DFT results

With r²SCAN+rVV10, we obtain for Sr3Rh2Bi4 (C2/m) a ΔEf of -0.69 eV atom⁻¹. Calculations on In₄N₄OZn (#160) with r²SCAN+rVV10 yield a ΔEf of -0.41 eV atom⁻¹. With HSE06, we obtain for Cs16PbTh7Se24 (Cm) a ΔEf of -1.60 eV atom⁻¹. Calculations on CdZnSnO4 (P2/m) with LDA (remark: doubtful: it includes the strain energy of another functional's geometry) yield a ΔEf of -1.67 eV atom⁻¹. Calculations on Rh₄Sc₃Ti (#123) with r2SCAN yield a ΔEf of -0.99 eV atom⁻¹. With PET-OMat-S (machine-learned potential), we obtain for Al₅As₃In₃Sb₅ (#160) a ΔEf of -0.18 eV atom⁻¹. With rev-vdW-DF2, we obtain for Bi₂C₄O₆ (#12) a ΔEf of -0.89 eV atom⁻¹. With HSE06, we obtain for IrSbTe (#198) a ΔEf of -0.61 eV atom⁻¹. With HSE06, we obtain for C₃HfNbV (#156) (remark: doubtful: it includes the strain energy of another functional's geometry) a ΔEf of -0.72 eV atom⁻¹. Calculations on Ga₃Ge₂O₁₄Pb₃Sb (#150) with r2SCAN yield a ΔEf of -1.78 eV atom⁻¹. Calculations on U2Ru2Sn (P4/mbm) (no spin) with r2SCAN yield a ΔEf of -0.29 eV atom⁻¹. With optB88-vdW, we obtain for Br₂ClIn (#1) a ΔEf of -1.24 eV atom⁻¹. Calculations on Ga₄Pt₄Sr₃ (#71) with r2SCAN yield a ΔEf of -0.91 eV atom⁻¹. With r2SCAN, we obtain for CaLa₃Mg₂ (#123) a ΔEf of -0.06 eV atom⁻¹. Calculations on Zn4MnS5 (P3m1) with r2SCAN yield a ΔEf of -1.00 eV atom⁻¹. Calculations on Ti2NiB2 (P4/mbm) with TPSS yield a ΔEf of -0.76 eV atom⁻¹. With MS1, we obtain for CdCo₆Hf₄Mg₃ (#6) (remark: doubtful: it includes the strain energy of another functional's geometry) a ΔEf of -0.03 eV atom⁻¹. With r2SCAN, we obtain for SrPdCuGa (R3m) a ΔEf of -0.51 eV atom⁻¹. Calculations on Cu₂GePY (#107) with PET-OMat-S (machine-learned potential) yield a ΔEf of -0.58 eV atom⁻¹. With MACE-MPA-0 (machine-learned potential), we obtain for Mo₄Nb₃Ta₂ (#164) a ΔEf of -0.14 eV atom⁻¹. With r2SCAN, we obtain for Co₅Cu (#38) a ΔEf of 0.08 eV atom⁻¹. Calculations on Zr2MgIn (I4/mmm) with r²SCAN+SOC yield a ΔEf of -0.24 eV atom⁻¹. With MACE-MPA-0 (machine-learned potential), we obtain for AuFe₄Ti (#216) a ΔEf of -0.12 eV atom⁻¹. With r2SCAN, we obtain for MgS₅SeZn₅ (#8) a ΔEf of -1.07 eV atom⁻¹. With r2SCAN, we obtain for In2Al2N3As (Pmm2) a ΔEf of -0.51 eV atom⁻¹. Calculations on Li2CaZnSb2 (P-4m2) with LDA (remark: doubtful: it includes the strain energy of another functional's geometry) yield a ΔEf of -0.53 eV atom⁻¹. Calculations on FrCuAs (C2/m) with optPBE-vdW (remark: doubtful: it includes the strain energy of another functional's geometry) yield a ΔEf of -0.26 eV atom⁻¹. Calculations on rock-salt silver chloride (#225) with r2SCAN yield a ΔEf of -0.64 eV atom⁻¹. In the lab, it shows a formation enthalpy of -127 kJ/mol (298.15 K). Calculations on ClF₂PbRb (#63) with r2SCAN yield a ΔEf of -2.41 eV atom⁻¹. Calculations on Cu₂SnTe₄ (#121) with r²SCAN+rVV10 yield a ΔEf of -0.09 eV atom⁻¹. With r²SCAN+U, we obtain for La3WO7 (P21/m) a ΔEf of -3.37 eV atom⁻¹. With r2SCAN, we obtain for Rh₆ZnZr (#123) a ΔEf of -0.43 eV atom⁻¹.